{"compound": "TiMnSb", "space_group": "Pnma", "method": "r²SCAN", "magnetic moment [μB per formula unit]": 2.02}
{"compound": "Cu2HgO4", "space_group": "Pbcm", "method": "r²SCAN", "magnetic moment [μB per formula unit]": 0.00}
{"compound": "Y11MnGa20O48", "space_group": "C2", "method": "r2SCANh", "remark": "the magnetic order is undecided", "magnetic moment [μB per formula unit]": 4.0}
{"compound": "MgFeRhPt", "space_group": "F-43m", "method": "PBEsol", "magnetic moment [μB per formula unit]": 4.16}
{"compound": "MnV₂O₃", "space_group": "C2/m", "method": "r²SCAN", "magnetic moment [μB per formula unit]": 0.00}
{"compound": "GeAsSe", "space_group": "Pnna", "method": "HSE06+D3", "magnetic moment [μB per formula unit]": 0.00}
{"compound": "KScRu₂O₆", "space_group": "Imm2", "method": "HSE06", "remark": "another spin order may be lower", "magnetic moment [μB per formula unit]": 4.0}
{"compound": "VCu₂Zn", "space_group": "Pmmm", "method": "r²SCAN", "remark": "the magnetic order is undecided", "magnetic moment [μB per formula unit]": 0.00}
{"compound": "EuCdGeSe₄", "space_group": "Ama2", "method": "B3LYP", "remark": "in its own antiferromagnetic order", "magnetic moment [μB per formula unit]": 0.00}
{"compound": "PdCrO₄", "space_group": "Cmcm", "method": "r2SCAN+rVV10", "magnetic moment [μB per formula unit]": 0.00}
{"compound": "MgCr3O(PO4)3", "space_group": "P21/m", "method": "r2SCAN+U", "magnetic moment [μB per formula unit]": 3.0}
{"compound": "Fe9Ir3B4", "space_group": "Pm", "method": "r²SCAN", "magnetic moment [μB per formula unit]": 24.28}
{"compound": "Hf₂WVO₈", "space_group": "Cmmm", "method": "r2SCAN+rVV10", "remark": "another spin order may be lower", "magnetic moment [μB per formula unit]": 3.0}
{"compound": "Ti₂NH", "space_group": "I4₁/amd", "method": "r²SCAN", "magnetic moment [μB per formula unit]": 0.00}
{"compound": "LaFe4Sb12", "space_group": "Im-3", "method": "r²SCAN", "magnetic moment [μB per formula unit]": 0.00}
{"compound": "PrAl22O34", "space_group": "P1", "method": "r²SCAN", "remark": "4f moments left out", "magnetic moment [μB per formula unit]": 0.00}